Formula, Space group, Theory, ρλ figure of merit along the worst transport axis [×10⁻¹⁶ Ω m²]
Cu1 Pd4 W1, Pmmm, r²SCAN, 16.4
Ga1 Sn1 Ti4, C2/m, r²SCAN, 53.8
Al3 Ge4 Sm2, Cmce, r²SCAN, 61.5
CaMg5, P6/mmm, r²SCAN, 14.9
Sr2LaSe3, P-3m1, r²SCAN+rVV10, 160
Bi2 Ge1 Te3 Y6, C2/m, r²SCAN+rVV10, 29.3
Ga10 Ni1 Y2, I4/mmm, r²SCAN, 77.7
Au5 La4 Pt3, Pm, r²SCAN, 30.2
Ge1 Ir2 Mg1, P4/mmm, r²SCAN, 25.6
B2 Ir1 Nb2, Immm, r²SCAN, 16.4
As4 Pd4 Ti1 Zr2, Pm, r²SCAN, 177
Bi1 Cu2 Sc2, P4/mbm, r²SCAN, 46.9